{"formula": "Al4 Mg1 O8 Zn1", "sg": "R-3m", "case": "gap: G0W0, wavelength: 193, thickness: 500", "xc": "r2SCAN with independent particles and G0W0's gap, where absorption reaches 1 per μm", "photon energy at which absorption reaches 1 per μm [eV]": 7.62}